Calculated properties

Formula & Symmetry & Method & Result \\
\hline
Ba2SrSnN & Imma & r2SCAN+rVV10 & volume of the unit cell 632.6 Å³; number of formula units Z 4 \\
B20 CoGe & P213 & AM05 & conventional cell volume 95.17 Å³; number of formula units Z 4; volume per atom 11.90 Å³ \\
trigonal HfSiC2 & P3m1 & r2SCAN meta-GGA & conventional cell volume 52.35 Å³; number of formula units Z 1 \\
monoclinic Bi4SeS3I4 & Pm & DFT-LDA & unit cell volume (12 atoms) 355.3 Å³; volume per atom 29.61 Å³ \\
MgLu2HfO6 & R3 & MACE-MPA-0 (machine-learned potential) & unit cell volume (hexagonal axes, 30 atoms) 378.9 Å³ \\
tetragonal RhS2 & P42/mnm & DFT (PBEsol) & volume of the conventional unit cell (6 atoms) 102.9 Å³ \\
rhombohedral Cd4ZnSTe4 & R3m & Stillinger-Weber (force field) & cell volume V (hexagonal axes, 30 atoms) 925.4 Å³ \\
monoclinic Al2Si2O7 & C2/m & optB88-vdW & volume of the unit cell 222.3 Å³; number of formula units Z 2 \\